First-principles data

Crystal; Space group; Functional; Result
monoclinic lead germanide PbGe5; #4; SevenNet-l3i5 (machine-learned potential); "cell volume V (12 atoms) 288.7 Å³; volume per atom 24.06 Å³"
NbCuZn; P-6m2; r2SCAN meta-GGA; "cell volume V (Z = 1) 43.18 Å³; volume per atom 14.39 Å³"
tetragonal lanthanum yttrium molybdenum oxide LaYMo2O8; #119; r2SCAN meta-GGA; "cell volume V 365.6 Å³; number of formula units Z 2"
SiGeS2Se2; P21/m; PBE+D3(BJ); "cell volume V 242.2 Å³; number of atoms in the cell 12; volume per atom 20.18 Å³"
monoclinic GeSi2N4; #11; PET-OMat-S (machine-learned potential); "cell volume V 158.0 Å³; number of atoms in the cell 14"
orthorhombic Ti-Ag-Al compound Ti4AgAl3; #47; TPSS; "cell volume V 128.7 Å³; number of atoms in the cell 8"
cubic Li-Nb-Os-Sn compound LiNbOsSn; #216; HSE03; "cell volume V 250.6 Å³; number of atoms in the cell 16"
rhombohedral Ga5N2P3; #160; r2SCAN meta-GGA; "cell volume V (hexagonal axes) 496.5 Å³; number of formula units Z 3"
WZ AlAs; -; PET-OMAD-S (machine-learned potential); cell volume V (4 atoms) 91.57 Å³
rhombohedral Ni-Au-Cu compound NiAuCu2; #160; r2SCAN meta-GGA; cell volume V (hexagonal axes, Z = 3) 156.6 Å³
monoclinic tungsten tantalum silicide W2TaSi3; #8; DFT (PBEsol); "cell volume V 176.2 Å³; number of atoms in the cell 12"
Na2Sn2O3; C2; r2SCAN meta-GGA; "cell volume V 245.6 Å³; number of formula units Z 2"
tetragonal lanthanum gold indium germanide La2Au3InGe4; #115; r2SCAN meta-GGA; cell volume V (Z = 1) 218.1 Å³
monoclinic Sb2N5F11; #15; r2SCAN+rVV10; cell volume V (Z = 8) 2017 Å³
tetragonal GeBiSbSe4; #119; vdW-DF-C09; "cell volume V 381.0 Å³; number of atoms in the cell 14; volume per atom 27.22 Å³"
HfTaB3; Cmcm; r2SCAN meta-GGA; "cell volume V 208.0 Å³; number of atoms in the cell 20"